Task: estimate the PBEsol+DMFT result for the (110) surface of ZrTi2Fe3 (space group P4/mmm) (4.2 Å film).
Answer: electronic heat capacity coefficient γ 42.420 mJ/(mol K²)

Task: estimate the PBEsol+DMFT result for trigonal Ga₂Cu₃Ni (space group P-3m1, no. 164).
Answer: electronic heat capacity coefficient γ 11.052 mJ/(mol K²)

Task: estimate the PBEsol+DMFT result for orthorhombic GaRhWTi (space group Imm2, no. 44).
Answer: electronic heat capacity coefficient γ 12.124 mJ/(mol K²)

Q: What does PBEsol+DMFT give for tetragonal Pd₂Sc₃Mg (space group P4/mmm, no. 123)?
A: The electronic heat capacity coefficient γ is 9.522 mJ/(mol K²).